Crystal & Theory & Remark & Result & experiment \\
\hline
α-FeSi2 on GaAs(001) & r2SCAN with HSE06 band edges & this method failed a lab check: a barrier's change between two contacts on one III–V crystal; this method failed a lab check: a barrier's change between two nitrides or other such compounds on Si or Ge & electron barrier 0.843 eV; hole barrier 0.382 eV & - \\
interface between LaSe and ZnO(0001) & r2SCAN with HSE06 band edges & this method failed its lab check & electron barrier -0.91 eV; hole barrier 3.41 eV & - \\
interface between Hf2Si and Si(001), with interfacial Ag & r2SCAN with HSE06 band edges & this method failed its lab check & electron barrier 0.41 eV; hole barrier 0.70 eV & - \\
Pmmn CuTe(001) on C2/m Zn2V2O7(110) & r2SCAN+rVV10 with HSE06 band edges & this method failed a lab check: a barrier's change between two metals on one substrate & electron barrier 0.46 eV; hole barrier 2.99 eV & - \\
monolayer α-In2Se3 (tetrahedral In down) in contact with NiAl(110) & r2SCAN+rVV10 with HSE06 band edges & this method failed a lab check: a barrier's change between two contacts, against spectra & electron barrier 0.533 eV; hole barrier 1.004 eV & - \\
tetragonal CoPt(101) on a trigonal CaMg2Bi2(0001) substrate & r2SCAN+rVV10 with HSE06 band edges & this method failed a lab check: a barrier's change between two metals on one substrate & electron barrier 0.512 eV & - \\
Cu(111) bonded to YF3(010) & r2SCAN+rVV10 with HSE06 band edges & - & electron barrier 3.97 eV & - \\
fcc Co(111) on a rhombohedral MoS2(0001) substrate & r2SCAN+rVV10 with HSE06 band edges & this method failed a lab check: a barrier's change between two metals on one substrate & electron barrier 0.63 eV; hole barrier 0.78 eV & Co on MoS2: Schottky barrier for electrons = 38 meV, or 0.038 eV (monolayer, flatband barrier, direct contact without hBN) \\